Simulation summary

With r²SCAN, we obtain for NiPt2Rh (P3m1) (remark: another spin order may be lower) a magnetic moment per formula unit of 2.88 μB.

With PBE, we obtain for BVGe2 (R3m) (remark: not the ground state) a magnetic moment per formula unit of 3.17 μB.

Calculations on Cs3As2Cl9 (R3m) with r2SCAN+rVV10 yield a magnetic moment per formula unit of 0.00 μB.

Calculations on iron trigallide (P4_2/mnm) with r²SCAN yield a magnetic moment per formula unit of 0.00 μB.

Calculations on Pd2MgCa2 (Immm) with r²SCAN yield a magnetic moment per formula unit of 0.00 μB.

With r²SCAN, we obtain for CoK2SiO4 (Pc) (remark: another spin order may be lower) a magnetic moment per formula unit of 3.00 μB.

Calculations on ScNaSe2 (R-3m) with r2SCANh yield a magnetic moment per formula unit of 0.00 μB.

Calculations on Bi2Pd2YNa (P6_3/mmc) with PBEsol yield a magnetic moment per formula unit of 0.00 μB.

Calculations on MnZn (Pm-3m) with PBE (remark: other calculations of this phase find no net moment) yield a magnetic moment per formula unit of 2.84 μB.

Calculations on Pt3Ni3CoFe (C2/m) with PBEsol (remark: another spin order may be lower) yield a magnetic moment per formula unit of 7.97 μB.

With r2SCAN+rVV10, we obtain for Ni2GaGe (P21/m) a magnetic moment per formula unit of 0.00 μB.

Calculations on MgZnTi2O6 (R3) with r2SCANh yield a magnetic moment per formula unit of 0.00 μB.